At the derived from the RPA on the spins' coupling (on r2SCAN+U's orbitals) level, Tm2CuO4 (I4/mmm, tetragonal) shows a lead of the best antiparallel order over parallel spins by the RPA of 252 meV per magnetic atom. According to DFT-r2SCAN, NbRuMo4 (Cmm2, orthorhombic) has a density of 10.20 g/cm³, a mean distance to the nearest neighbour of 2.684 Å, a lattice constant a of 3.174 Å, a lattice constant b of 4.458 Å, a lattice constant c of 13.30 Å and a mean distance from the Ru site to its 8 nearest neighbours of 2.690 Å. At the DFT-r2SCAN level, Zr2Au3Ga (Pmm2, orthorhombic) shows an elastic constant (C11) of 180 GPa, an elastic constant (C12) of 93.7 GPa, an elastic constant (C13) of 88.9 GPa, an elastic constant (C22) of 257 GPa, an elastic constant (C23) of 129 GPa and an elastic constant (C33) of 261 GPa. At the DFT-HSE06 level, YNiNpO6 (P-31c, trigonal) shows a sizes of the largest moments within atomic spheres (Ni) of 1.69 μB. According to Boltzmann equation in PET-OMat, on a structure that the potential relaxed and DFT didn't, BaSn2 (P-3m1, trigonal) (temperature: 300) (remark: without scattering by electrons; metallic, and in good metals electrons carry most of the heat; the lattice part leaves out scattering by electrons, so may be too high) has a lattice thermal conductivity along b at 300 K by the Boltzmann equation in a learned potential of 5.02 W/(m K) and a lattice thermal conductivity along c at 300 K by the Boltzmann equation in a learned potential of 3.65 W/(m K). At the DFT-r2SCAN level, Y3Ni2Sn3 (Cmcm, orthorhombic) shows a nearest neighbours (Ni–Sn) of 2.55 Å, a nearest neighbours (Y–Ni) of 3.06 Å and a nearest neighbours (Y–Sn) of 3.10 Å. At the DFT-r2SCAN level, CaPdZn3 (Cmcm) shows a width of hyperbolic range of 0.00 eV and a mean interband ε2 from 800 to 2500 nm of 49. At the r2SCAN+U shifted to the HSE06 gap level, BaV2F8 (C2/m, monoclinic) shows an onset of direct absorption at 1 per μm of 3.68 eV, a computed onset above band gap of 0.08 eV, an onset of direct absorption at 10 per μm of 6.44 eV, a direct absorption at 589 nm of 0.00 per μm and an efficiency of an ideal solar cell 0.5 μm thick by direct absorption of 0.6 %. According to DFT-PBEsol, In5AlP4As2 (P3m1, trigonal) has a lowest optical phonon at the zone centre (negative if imaginary) of 26.54 cm⁻¹, a mean lattice thermal conductivity at 300 K of 10.91 W/(m K), a lattice thermal conductivity across the c axis at 300 K of 12.98 W/(m K) and a mean lattice thermal conductivity at 300 K with a single isotope of each element of 10.93 W/(m K). At the r2SCAN+rVV10 level, As4SeS2 (R-3m, rhombohedral) shows a formation energy of -0.07 eV per atom. According to r2SCAN with spin–orbit coupling, KLiTiSe3 (C2/c, monoclinic) has a valence spin splitting of 0.00 meV, a valence spin splitting coefficient α of 0.00 eV Å, a conduction spin splitting of 0.00 meV and a conduction spin splitting coefficient α of 0.00 eV Å. At the DFT-r2SCAN level, CaPbCu2F8 (I-4, tetragonal) shows a volume of 13.7 Å³ per atom.